{"formula": "CaZrSe2(10-14) surface", "sg": "#166", "xc": "r²SCAN", "work function [eV]": 2.8}
{"formula": "Ti2Pd3(010) surface", "sg": "#63", "case": "film thickness 7.0 Å", "xc": "optPBE-vdW", "work function [eV]": 4.5}
{"formula": "YTaN2(014) surface", "sg": "#62", "xc": "r²SCAN", "work function [eV]": 3.5}
{"formula": "Mg4Ag3(100) surface", "sg": "#139", "case": "film thickness 8.3 Å", "xc": "r²SCAN", "work function [eV]": 3.7}
{"formula": "BaSb2(001) surface", "sg": "#11", "case": "terminated by a half-occupied layer of Ba over Sb", "xc": "r2SCAN+rVV10", "work function [eV]": 2.1}
{"formula": "Sr2AuAl7(112) surface", "sg": "#99", "case": "terminated by AuAl over Sr2Al4", "xc": "r²SCAN", "work function [eV]": 3.8}
{"formula": "Sc2ZrCoCu2Al3", "sg": "Amm2", "case": "(010) surface, 5.7 Å film", "xc": "HISS", "work function [eV]": 3.1}
{"formula": "MgPt5P(100) surface", "sg": "#123", "case": "terminated by a half-occupied layer of MgPt2 over Pt3P", "xc": "r²SCAN", "work function [eV]": 4.4}
{"formula": "Zr3N(001) surface", "sg": "#67", "case": "terminated by 3 Zr over Zr3N2", "xc": "r²SCAN", "work function [eV]": 3.6}
{"formula": "Ti3Sb(110) surface", "sg": "#223", "case": "terminated by Sb over Ti", "xc": "r²SCAN", "work function [eV]": 4.5}
{"formula": "PuSn3(110) surface", "sg": "#221", "case": "terminated by 2 Sn over PuSn", "xc": "r²SCAN", "work function [eV]": 4.3}
{"formula": "KAu2Zn2(001) surface", "sg": "#139", "xc": "r2SCAN+rVV10", "work function [eV]": 2.5}
{"formula": "L12 Ni3Cu(110) surface", "case": "terminated by 2 Ni over NiCu", "xc": "r²SCAN", "work function [eV]": 4.2}
{"formula": "HoSc2Fe9(11-26) surface", "sg": "#166", "xc": "r²SCAN", "work function [eV]": 3.8}
{"formula": "Ti7W8", "sg": "P42/mnm", "case": "(301) surface", "xc": "r²SCAN", "work function [eV]": 3.9}
{"formula": "Sc6Sn2Si(10-10) surface", "sg": "#189", "case": "film thickness 13.3 Å", "xc": "PBEsol", "work function [eV]": 3.7}
{"formula": "MoCoGe", "case": "(001) film, about 14 Å thick (on the ordered crystal's own axes), with Zr for the outermost Mo", "xc": "PBEsol", "work function [eV]": 3.6}
{"formula": "Fe6AlSi", "sg": "P4/mmm", "case": "(001) surface, ending in 2 Fe over FeAl", "xc": "r²SCAN", "work function [eV]": 4.7}
{"formula": "HfGaAl(001) surface", "sg": "#129", "case": "film thickness 14.0 Å", "xc": "PBEsol", "work function [eV]": 4.2}
{"formula": "YFe4Al8(101) surface", "sg": "#139", "case": "terminated by Al over YFe2Al2", "xc": "r²SCAN", "work function [eV]": 4.1}
{"formula": "type-I clathrate silicon(100) surface", "case": "terminated by 6 Si over 2 Si", "xc": "r²SCAN", "work function [eV]": 4.7, "expt.": "Si (Fd-3m): work function = 4.85 eV (single crystal, (100) face, n-type)"}
{"formula": "Zr3NiPt2ZnAl2(011) surface", "sg": "#38", "case": "terminated by Zn over ZrNiAl", "xc": "r²SCAN", "work function [eV]": 4.2}
{"formula": "Sr3As2", "sg": "Immm", "case": "(100) surface, 9.1 Å film", "xc": "r²SCAN", "work function [eV]": 2.9}
{"formula": "HfZr3O(100) surface", "sg": "#221", "case": "terminated by HfZr over Zr2O", "xc": "r²SCAN", "work function [eV]": 4.0}